Formula	Symmetry	Case	Theory	Maximum PF/τ at 300 K with a Seebeck coefficient of at least 100 μV/K in magnitude [×10¹⁰ W/(m K² s)]	Maximum PF/τ at 600 K with a Seebeck coefficient of at least 100 μV/K in magnitude [×10¹⁰ W/(m K² s)]
BaGa₂SiS₆	P1	negative charge carriers (e⁻)	r2SCAN with spin–orbit coupling	3.5	19